r2SCAN+rVV10 run on Cs3KSe2 [P-4m2] finished: hole mass (in the ab plane) = 3.2 m_e, hole mass (along c) = 1.9 m_e